Computed values

InPd3 (No. 166) / DFT (PBEsol) / volume of the conventional unit cell (hexagonal axes, Z = 3) 187.6 Å³